Calculated properties

We ran r²SCAN on P substituting for S (next to 2 Nb and 1 W) in a sheet of NbWSnS6 (1 in 30) and found that its work function Φ is 5.91 eV.

When AgGa4Al7 (space group P-3m1) is calculated with r²SCAN, the spectral width of the hyperbolic regime is 0.00 eV and the average interband contribution to Im(ε) in the 800–2500 nm range is 103.